Q: What does r²SCAN give for MgCu4Sb (space group F-43m, #216)?
A: The unit-cell volume (24 atoms) is 350.9 Å³.

Q: What does HSE06 give for NdAc3Fe2Ga2O12 (space group R32, #155)?
A: The unit-cell volume (hexagonal axes, 60 atoms) is 733.8 Å³.

Task: estimate the r²SCAN result for VPt3 (space group Pmmn, #59).
Answer: unit-cell volume 116.9 Å³ and number of atoms in the cell 8

Q: What does r²SCAN give for Na2ScO2F (space group P-3m1, #164)?
A: The unit-cell volume (6 atoms) is 70.32 Å³ and the volume per atom is 11.72 Å³.

Q: What does PET-OMAD-S (machine-learned potential) give for Cd2MgS2Te (space group Imm2, #44)?
A: The unit-cell volume (12 atoms) is 324.7 Å³.

Q: What does r²SCAN give for chalcopyrite AgAlSe2?
A: The unit-cell volume (16 atoms) is 393.1 Å³.

Task: estimate the GGA-PBEsol result for Ba2Y2LiAg3 (space group I4mm, #107).
Answer: unit-cell volume 440.6 Å³ and number of formula units Z 2

Q: What does vdW-DF-cx give for Cs2AgBiCl6 double perovskite (space group Fm-3m)?
A: The unit-cell volume (Z = 4) is 1232 Å³.